Computed values

Bi2HoIO4 (space group P4/mmm, No. 123)
functional: r2SCAN meta-GGA
electrons per atom (filled shells, Ho 5d): 1.1
band centre from the valence band top (filled shells, Ho 5d): -3.41 eV
electrons per atom (filled shells, Bi 6s): 1.7
band centre from the valence band top (filled shells, Bi 6s): -8.69 eV
electrons per atom (filled shells, Bi 6p): 1.5
band centre from the valence band top (filled shells, Bi 6p): -3.78 eV

RbInP2S7 (space group C2)
functional: r²SCAN+rVV10
electrons per atom (filled shells, S 3p): 4.6
band centre from the valence band top (filled shells, S 3p): -2.28 eV

FeNi9Ta2 (space group P4/mmm, No. 123)
functional: r2SCAN meta-GGA
electrons per atom (filled shells, Ta 5d): 4.1
band centre from the Fermi level (filled shells, Ta 5d): -4.17 eV
electrons per atom (filled shells, Fe 3d): 6.5
band centre from the Fermi level (filled shells, Fe 3d): -4.04 eV
electrons per atom (filled shells, Ni 3d): 8.8
band centre from the Fermi level (filled shells, Ni 3d): -2.81 eV

Mg4Zn3 (space group P6/mmm, No. 191)
functional: r2SCAN meta-GGA
electrons per atom (filled shells, Zn 3d): 10
band centre from the Fermi level (filled shells, Zn 3d): -7.83 eV

Ba3I8Tl2 (space group C2/m, No. 12)
functional: r²SCAN+rVV10
electrons per atom (filled shells, Tl 6s): 2.0
band centre from the valence band top (filled shells, Tl 6s): -3.77 eV
electrons per atom (filled shells, Tl 6p): 0.9
electrons per atom (filled shells, Ba 5p): 6.0
band centre from the valence band top (filled shells, Ba 5p): -12.33 eV
electrons per atom (filled shells, I 5p): 5.6

CuP2Se (space group Pbca)
functional: r²SCAN+rVV10
electrons per atom (filled shells, Cu 3d): 9.7
band centre from the valence band top (filled shells, Cu 3d): -2.69 eV
electrons per atom (filled shells, P 3p): 3.4
electrons per atom (filled shells, Se 4p): 4.5
band centre from the valence band top (filled shells, Se 4p): -3.25 eV

Al2OP2Rb2 (space group C2/m, No. 12)
functional: r2SCAN meta-GGA
electrons per atom (filled shells, O 2p): 5.2
band centre from the valence band top (filled shells, O 2p): -3.93 eV

1T-S2Zr (space group P-3m1, No. 164)
functional: r²SCAN+rVV10
electrons per atom (filled shells, Zr 4d): 2.6
electrons per atom (filled shells, S 3p): 4.6
band centre from the valence band top (filled shells, S 3p): -2.39 eV